DFT results

crystal & space group & method & remark & result \\
\hline
Hf2InN & R-3m & DFT-PBEsol & - & cell volume (hexagonal axes, Z = 3) 196.4 Å³; volume per atom 16.37 Å³ \\
Mg2PdGaO6 & R3 & DFT-PBEsol & - & conventional cell volume (hexagonal axes, Z = 3) 305.5 Å³ \\
Cs2CuYCl6 & Fm-3m & DFT-PBEsol & - & conventional cell volume 1079 Å³; number of formula units Z 4 \\
CaGe$_2$ (calcium germanide) & P4$_2$/mnm & PET-OMat-S (machine-learned potential) & - & volume of the unit cell (6 atoms) 196.7 Å³ \\
GaS (gallium sulfide) & R$\bar{3}$m & PBEsol+D3(BJ) & - & cell volume V (hexagonal axes) 243.4 Å³; number of atoms in the cell 12 \\
La-Au-Al compound La$_2$Au$_6$Al & P$\bar{3}$m1 & DFT-r2SCAN & - & unit cell volume (9 atoms) 195.1 Å³ \\
PtPd$_2$Si$_2$ (platinum palladium silicide) & P4/mbm & MACE-MPA-0 (machine-learned potential) & - & conventional cell volume (10 atoms) 148.2 Å³; volume per atom 14.82 Å³ \\
Hf2NbAlC4 & Pmmm & DFT-PBEsol & - & unit cell volume (8 atoms) 91.11 Å³ \\
NaAcPb₂Se₄ & I4̄m2, #119 & DFT-PBEsol & - & conventional cell volume (16 atoms) 461.8 Å³ \\
PtS2 & Fd-3m & DFT-PBEsol & - & cell volume V 987.5 Å³; number of formula units Z 16 \\
Na$_2$Zn$_3$(SeO$_3$)$_4$ & C2/c & HSE06+D3 & - & unit cell volume 1155 Å³; number of atoms in the cell 84 \\
SC16 CuBr & - & MS2 & - & unit cell volume (16 atoms) 321.9 Å³ \\
SrCrO4 & P21/c & BLYP & - & unit cell volume 371.8 Å³; number of formula units Z 4 \\
TaSTe & F-43m & DFT-r2SCAN & - & unit-cell volume 1189 Å³; number of atoms in the cell 48; volume per atom 24.78 Å³ \\
Ga$_2$In$_2$AsSb$_3$ & R3m & DFT-HSE06 & - & unit-cell volume (hexagonal axes, 24 atoms) 732.0 Å³ \\
TaV$_3$Ge$_8$ (tantalum vanadium germanide) & Immm & DFT-r2SCAN & - & cell volume (Z = 2) 358.3 Å³ \\
Pb2HfSnO6 & I4mm & DFT-PBEsol & - & unit-cell volume (Z = 2) 277.0 Å³ \\
Ba$_2$ZrTiO$_6$ (barium zirconium titanium oxide) & P4/mmm & DFT-PBEsol & - & conventional cell volume (10 atoms) 136.6 Å³ \\
Ca$_4$AlGa$_3$Si$_4$H$_4$ & P3m1 & MACE-MPA-0 (machine-learned potential) & - & unit cell volume (16 atoms) 271.6 Å³ \\
orthorhombic BaNi$_2$P$_4$ & - & r²SCAN+SOC & - & conventional cell volume 245.8 Å³; number of atoms in the cell 14 \\
hexagonal Ni$_2$P & - & DFT-r2SCAN & - & unit cell volume (9 atoms) 98.01 Å³ \\
Y$_4$Mn$_3$Re$_3$Ni$_2$Si$_8$ & I$\bar{4}$2m & DFT-HSE06 & - & volume of the conventional unit cell (Z = 2) 658.9 Å³ \\
CuScSiTe4 & I-4 & DFT (LDA) & - & unit cell volume (Z = 2) 426.0 Å³; volume per atom 30.43 Å³ \\
BiSbSeTe$_2$ & Cm & PBE+D3(BJ) & - & unit cell volume (Z = 4) 599.2 Å³ \\
Mg$_4$SbAsN & Cmcm & PET-OMAD-S (machine-learned potential) & - & cell volume V 508.4 Å³; number of atoms in the cell 28 \\
CsBrF$_2$ & Pnnm & SevenNet-0 (machine-learned potential) & doubtful: it relaxed to a cell whose proportions differ from the given one's by over 8% & cell volume (Z = 2) 233.6 Å³ \\
FrScSe2 & P63/mmc & PET-MAD-S 1.6 (machine-learned potential) & - & cell volume (8 atoms) 243.0 Å³; volume per atom 30.37 Å³ \\
Sr$_2$CuCrO$_3$S & P4/nmm & DFT-r2SCAN & - & conventional cell volume 233.4 Å³; number of formula units Z 2 \\
zircon-type ScAsO$_4$ & I4$_1$/amd & DFT (LDA) & - & unit cell volume 268.1 Å³; number of atoms in the cell 24; volume per atom 11.17 Å³ \\
Fe-Ga-Al compound Fe$_2$GaAl & I4/mmm & MACE-MPA-0 (machine-learned potential) & - & unit-cell volume (8 atoms) 96.85 Å³; volume per atom 12.11 Å³ \\
BaNb$_2$O$_6$ (barium niobium oxide) & C2/m & DFT-PBEsol & - & cell volume 278.2 Å³; number of atoms in the cell 18 \\
VO (vanadium oxide) & F$\bar{4}$3m & DFT-HSE06 & not the ground state & unit cell volume 96.04 Å³; number of atoms in the cell 8 \\